DFT results

Ba2MgB6O12 in R-3, boron vacancy, in the growth that favours it most / r2SCAN with HSE06 band edges / formation energy with Fermi level in mid gap: 2.92 eV
ordered Hg0.25Zn0.75Se in Pmn21, selenium on the zinc site, site 2a at 0 0.83 0.49, in the growth that favours it most / r2SCAN+rVV10 with HSE06 band edges / formation energy with Fermi level at valence band top (charge +2): 0.90 eV / formation energy with Fermi level at valence band top (charge +1): 1.10 eV / formation energy with Fermi level at valence band top (charge 0): 1.53 eV / formation energy with Fermi level at valence band top (charge -1): 2.98 eV / formation energy with Fermi level at valence band top (charge -2): 4.20 eV
Ca4MnFe3O10 in P21/c / r2SCAN+U / largest spin moment within a sphere: 3.93 μB / mean spin splitting in the top 1 eV of filled states: 0.020 eV / mean spin splitting in the bottom 1 eV of empty states: 0.011 eV / best other order less best altermagnet: 12 meV per magnetic atom
TiMo2Mn in F-43m, on the lattice of WMo2Mn / DFT-HSE06 / calculated band gap: 0.00 eV